Computed values

compound; space group; functional; remark; result
Pd₆Ag₂B; No. 164; r²SCAN; -; "conventional cell volume 132.7 Å³; number of atoms in the cell 9; volume per atom 14.74 Å³"
Pb3Ru3O11; Pn-3; r²SCAN; -; "conventional cell volume (68 atoms) 858.8 Å³; volume per atom 12.63 Å³"
SnGeO4; R-3m; MACE-MPA-0 (machine-learned potential); -; conventional cell volume (hexagonal axes, 36 atoms) 918.4 Å³
CdPbGeO₄; No. 26; r²SCAN; -; "conventional cell volume 195.6 Å³; number of atoms in the cell 14"
PdNiSi₄; No. 166; OFR2; -; "conventional cell volume (hexagonal axes, 18 atoms) 260.8 Å³; volume per atom 14.49 Å³"
Sr-åkermanite (strontium magnesium disilicate); No. 113; B3LYP; -; "conventional cell volume 339.8 Å³; number of atoms in the cell 24; volume per atom 14.16 Å³"
Cs₂LaYO₄; No. 10; r²SCAN; -; conventional cell volume (Z = 1) 158.9 Å³
CsTl₂NpCl₈; No. 2; r2SCAN+rVV10; -; "conventional cell volume (12 atoms) 379.3 Å³; volume per atom 31.61 Å³"
ScMg₃Pd₄BiTe₃; No. 215; r2SCAN+rVV10; -; conventional cell volume (12 atoms) 258.6 Å³
CaPt₄B₄; No. 86; r²SCAN; -; conventional cell volume (Z = 2) 244.8 Å³
CsMnPO4; Pna21; r2SCAN+rVV10; -; "conventional cell volume (28 atoms) 481.9 Å³; volume per atom 17.21 Å³"
LiZn; No. 123; PET-OMat-S (machine-learned potential); doubtful; "conventional cell volume (Z = 1) 29.39 Å³; volume per atom 14.69 Å³"
Sr₄CuAg₃Zn₂; No. 8; PBEsol; -; conventional cell volume (20 atoms) 510.0 Å³
Ag₂Cr₃TaO₈; No. 186; PBE+U; -; conventional cell volume (28 atoms) 339.9 Å³
spinel CdIn2Se4; Fd-3m; PBEsol; -; conventional cell volume (Z = 8) 1476 Å³
Mn2SiGe3; Amm2; PBEsol; not the ground state; "conventional cell volume 155.2 Å³; number of formula units Z 2"
MgPtAuZn; No. 216; r²SCAN; -; "conventional cell volume 248.6 Å³; number of atoms in the cell 16; volume per atom 15.54 Å³"
orthorhombic molybdenum nickel boride; -; LDA; -; "conventional cell volume 99.00 Å³; number of atoms in the cell 10; volume per atom 9.900 Å³"
MoW3Au8; Imm2; PBEsol; -; "conventional cell volume 391.2 Å³; number of atoms in the cell 24"
Rh₄Ni; No. 166; PBEsol; -; "conventional cell volume (hexagonal axes, Z = 3) 194.6 Å³; volume per atom 12.98 Å³"
Sr2ZnTaO6; P21/c; r²SCAN; -; "conventional cell volume 252.0 Å³; number of atoms in the cell 20; volume per atom 12.60 Å³"
MnNbBi₂; No. 164; PET-OMat-S (machine-learned potential); -; "conventional cell volume (4 atoms) 95.67 Å³; volume per atom 23.92 Å³"
Cd₂AuSn; No. 216; PBEsol; -; "conventional cell volume 342.1 Å³; number of formula units Z 4"
Ga₃NPAs; No. 156; r²SCAN; -; conventional cell volume (6 atoms) 108.0 Å³